First-principles data

SrSc$_{2}$Ni$_{9}$ (space group R-3m) by r²SCAN + spin-orbit coupling -> magnetocrystalline anisotropy constant -0.13 MJ/m³, spin magnetization 0.16 T
K$_{2}$VAs$_{2}$ (space group Ibam) by r²SCAN + spin-orbit coupling -> magnetocrystalline anisotropy constant 0.49 MJ/m³, E$_{MAE}$ 0.45 meV per magnetic atom